Computed values

When orthorhombic BaSiO3 is calculated with DFT-r2SCAN, the E_f is -3.23 eV atom⁻¹. In the lab, it shows a formation enthalpy of -1623.6 kJ/mol (298 K).

We ran DFT-r2SCAN on F6 Na1 Pt1 Rb1 [No. 149] and found that its energy above hull (E_hull) is 26 meV/atom, its cohesive energy is 3.74 eV atom⁻¹, its density ρ is 4.19 g cm⁻³ and its SOC-corrected formation energy is -2.339 eV atom⁻¹.

When Co6 Nb4 Ta3 [No. 166] is calculated with DFT-r2SCAN, the Weiss temperature is -125 K.

We ran DFT-r2SCAN on Al1 Au2 Pd8 [No. 12] and found that its bare plasma frequency ω_pl is 4.14 eV, its root-mean-square Fermi velocity is 3.35 ×10⁵ m/s, its product of electrical resistivity ρ and carrier mean free path λ is 12.7 ×10⁻¹⁶ Ω m², its plasma frequency along the direction where it is lowest is 3.63 eV, its highest plasma frequency ω_p in any direction is 4.67 eV and its ρ_0λ along the best axis is 11.7 ×10⁻¹⁶ Ω m².

We ran DFT-r2SCAN on In2 Mg1 S4 [No. 227] (absolute temperature 300 K) and found that its third-order anharmonic force in classically sampled thermal configurations as a percent of the harmonic force is 19, its percent 4-phonon contribution to τ⁻¹ of heat-carrying phonons is 8 and its percentage contribution of tunneling to thermal conductivity is 6.

When Fe9 Ti2 Y1 [No. 166] is calculated with DFT-r2SCAN, the local magnetic moment on Y is -0.33 μ_B and the local magnetic moment on Ti is -1.29 μ_B.

When Ag1 Cu1 Ge1 Hg1 Se4 [No. 82] is calculated with LC-ωPBE+SOC, the calculated maximum gap around the Fermi energy is 4.574 eV and the calculated highest occupied to lowest unoccupied eigenvalue gap is 4.574 eV.

We ran DFT-PBEsol on K3H2F [P-3m1] and found that its lowest optical-branch frequency at the BZ center (negative for an imaginary mode) is 75.57 1/cm, its mean high-frequency relative permittivity is 2.547, its n_avg (long-wavelength limit, mean over directions) is 1.596 and its double refraction (n_e − n_o) is -0.018.

When the O vacancy (VO) in C10H8Dy2N4O14S [No. 15] (at (0.24, 0.4, 0.68), Wyckoff 8f, μ_i from equilibrium with the crystal's decomposition phases) is calculated with r²SCAN+rVV10 with HSE06 band edges (remark: further charges may be stable), the midgap formation energy is 1.62 eV.

We ran DFT-r2SCAN on Co1 K1 Os1 P2 [No. 119] and found that its n(K 3p) per atom summed over filled states is 6.0, its mean energy of the filled potassium 3p states measured from the Fermi level is -14.73 eV, its n(Co 3d) per atom summed over filled states is 8.0, its mean energy of the filled cobalt 3d states measured from the Fermi level is -1.68 eV, its n(Os 5d) per atom summed over filled states is 7.2 and its mean energy of the filled osmium 5d states measured from the Fermi level is -3.40 eV.

We ran r²SCAN+U on Fe1 Ir1 Ni1 O6 [No. 163] and found that its ρ × λ (worst axis) is 34.0 ×10⁻¹⁶ Ω m² and its transport spin polarization is 67 %.

We ran HSE03 on Ga2AlAs3 [I-4m2] (at 1 GPa) and found that its calculated energy band gap is 1.69 eV.